With PBE+U, we obtain for the calcium neodymium cobalt oxide CaNdCoO4 in Cmcm a unit cell volume of 336.0 Å³, a number of formula units Z of 4 and a volume per atom of 12.00 Å³.

With HSE06, we obtain for Pd3MgCu2 in P-3m1 a unit cell volume (6 atoms) of 86.96 Å³.